crystal	space group	system	functional	volume [Å³ per atom]
LiBaAs	P-6m2	at 1 GPa	DFT (PBEsol)	25.8